PBEsol predicts that Ca4Mg2SSe5 (space group C2/m, No. 12) has a unit cell volume (24 atoms) of 556.5 Å³.

PET-MAD-S 1.6 (machine-learned potential) predicts that willemite-II silicon nitride (space group I-43d, No. 220) has a unit cell volume of 267.7 Å³, a number of formula units Z of 4 and a volume per atom of 9.562 Å³.

SevenNet-l3i5 (machine-learned potential) gives FeVO3 (space group R3c, No. 161) a unit cell volume (hexagonal axes) of 314.1 Å³ and a number of formula units Z of 6.

r2SCAN predicts that BaCoAl4Si2 (space group P4/mmm, No. 123) has a unit cell volume (Z = 1) of 146.5 Å³ and a volume per atom of 18.31 Å³.

r2SCAN gives Na6PoO5 (space group I4mm) a unit cell volume of 341.0 Å³ and a number of atoms in the cell of 24.

PET-OMat-S (machine-learned potential) predicts that HfZrNb2N4 (space group P2/m, No. 10) has a unit cell volume of 91.59 Å³ and a number of formula units Z of 1.

r2SCAN predicts that Ac2MgAuO6 (space group C2/m, No. 12) has a unit cell volume (20 atoms) of 271.8 Å³.

r2SCAN+rVV10 gives ZnNi2In (space group P63/mmc, No. 194) a unit cell volume of 111.2 Å³, a number of formula units Z of 2 and a volume per atom of 13.90 Å³.

r2SCAN+U gives calcium ferrite (space group Pmmn, No. 59) a unit cell volume (Z = 4) of 342.4 Å³.

PBEsol predicts that wurtzite cadmium oxide (space group P63mc, No. 186) has a unit cell volume (Z = 2) of 65.17 Å³.

r2SCAN predicts that Cr2Ir (space group Fd-3m, No. 227) has a unit cell volume of 290.7 Å³ and a number of formula units Z of 8.

r2SCAN predicts that molybdenum (space group Cccm, No. 66) has a unit cell volume (12 atoms) of 192.3 Å³ and a volume per atom of 16.03 Å³.

PBEsol predicts that SbS2 (space group C2/c, No. 15) has a unit cell volume of 556.6 Å³ and a number of atoms in the cell of 24.

r2SCAN+U predicts that Ra2GdCu2CoO7 (space group Pmmm) has a unit cell volume (13 atoms) of 183.8 Å³.

r2SCAN+U predicts that Cu3B6O12·H2O (space group Fdd2, No. 43) has a unit cell volume (192 atoms) of 1513 Å³.

HSE06 predicts that WTiRuNi (space group Pmmm, No. 47) has a unit cell volume (Z = 1) of 54.94 Å³.

r2SCAN+rVV10 predicts that KZnGaBr4 (space group P21/m, No. 11) has a unit cell volume (14 atoms) of 425.5 Å³.

optB88-vdW predicts that Ta4Al (space group I4/m, No. 87) has a unit cell volume (Z = 2) of 179.4 Å³.

PBEsol predicts that Ag2CuAsTe4 (space group I-4, No. 82) has a unit cell volume (Z = 2) of 460.3 Å³.

r2SCAN gives CsTe (space group Pbam) a unit cell volume (8 atoms) of 368.4 Å³.

PBE gives ZrVC (space group P4/nmm, No. 129) a unit cell volume (6 atoms) of 81.72 Å³ and a volume per atom of 13.62 Å³.

PET-OMAD-S (machine-learned potential) predicts that TaRe (space group P4/nmm, No. 129) has a unit cell volume of 63.97 Å³, a number of atoms in the cell of 4 and a volume per atom of 15.99 Å³.

r2SCAN predicts that Ba2Nb5O9 (space group P4/mmm) has a unit cell volume of 213.9 Å³ and a number of atoms in the cell of 16.

PET-MAD-S 1.6 (machine-learned potential) predicts that MgWO4 (space group I41/amd) has a unit cell volume (24 atoms) of 302.7 Å³.